DFT-r2SCAN predicts that La10Y9S27 (C2/m) has a first-neighbor distance r(Y–S) of 2.67 Å and a first-neighbor distance r(La–S) of 2.88 Å.
r2SCAN+U+rVV10 and HSE06 gives KMo2O2Cl7 (C2/c) a highest longitudinal-optic (LO) polar mode frequency of 1048 cm⁻¹.
DFT-r2SCAN gives ScZrFe2Ge2C (Cm) a n(Sc 3d) per atom summed over filled states of 1.9, a DOS-weighted average of E − E_F over occupied Sc 3d states of -2.46 eV, a n(Zr 4d) per atom summed over filled states of 3.1, a DOS-weighted average of E − E_F over occupied Zr 4d states of -2.87 eV, a n(Fe 3d) per atom summed over filled states of 6.7 and a DOS-weighted average of E − E_F over occupied Fe 3d states of -3.05 eV.
r2SCAN, with independent particles gives ordered ScMg0.5Zn1.5 (P-3m1) an extinction coefficient κ of the film at a wavelength of 365 nm of 2.69 and a film RI at 365 nm of 2.37.
r2SCAN with spin–orbit coupling gives intermetallic FeRh4Pt5 (Pmmm) a hardness parameter κ of 2.32, a theoretical limit of the magnetic energy product (BH)_max of 67 kJ/m³ and a spin magnetisation of 0.58 T.
DFT-HSE06 gives Al on Zr's site in ZrSiO4 (I41/amd) a (-1/+1) thermodynamic transition level above the valence band edge of 0.99 eV and a (-1/+1) thermodynamic transition level below the conduction band edge of 5.45 eV.
DFT-HSE06 predicts that Ba2BiCl (barium bismuth chloride) (R-3m) has a computed energy band gap of 1.25 eV.
r2SCAN+rVV10 shifted to the HSE06 gap gives HS2Sc (Cmc2_1) a long-wavelength refractive index of 2.29, a high-frequency dielectric constant of 5.22, a n(589 nm) of 2.44, a double refraction at long wavelengths of 0.203, a Δn(589 nm) of 0.303 and an energy at which direct absorption first reaches 1 per micrometre of 3.04 eV.